Co$_4$Cu$_3$TlO$_{12}$ (space group Im-3, cubic) / r²SCAN+U shifted to the HSE06 gap / absorption coefficient at 589 nm from direct transitions: 3.0 per μm / ideal solar cell efficiency for a 0.5 μm thick absorber with direct absorption only: 22.3 %
double perovskite RuTmBa$_2$O$_6$ / r²SCAN shifted to the HSE06 gap / absorption coefficient at 589 nm from direct transitions: 0.00 per μm / ideal solar cell efficiency for a 0.5 μm thick absorber with direct absorption only: 6.0 %
spinel Al$_2$HgS$_4$ / r²SCAN shifted to the HSE06 gap / absorption coefficient at 589 nm from direct transitions: 0.00 per μm / ideal solar cell efficiency for a 0.5 μm thick absorber with direct absorption only: 13.9 %
Cu$_2$O (space group Pn-3m, cubic) / r²SCAN shifted to the HSE06 gap / absorption coefficient at 589 nm from direct transitions: 0.00 per μm / ideal solar cell efficiency for a 0.5 μm thick absorber with direct absorption only: 6.9 %
Sr$_2$Ge (space group Fm-3m, cubic) / r²SCAN shifted to the HSE06 gap / absorption coefficient at 589 nm from direct transitions: 13 per μm / ideal solar cell efficiency for a 0.5 μm thick absorber with direct absorption only: 24.8 %
NpCeRb$_2$S$_6$ (space group Fm-3m, cubic) / r²SCAN+rVV10 shifted to the HSE06 gap / absorption coefficient at 589 nm from direct transitions: 17 per μm / ideal solar cell efficiency for a 0.5 μm thick absorber with direct absorption only: 25.4 %
Ba2MgIrO6 (space group Fm-3m) / r²SCAN shifted to the HSE06 gap / absorption coefficient at 589 nm from direct transitions: 0.91 per μm / ideal solar cell efficiency for a 0.5 μm thick absorber with direct absorption only: 17.9 %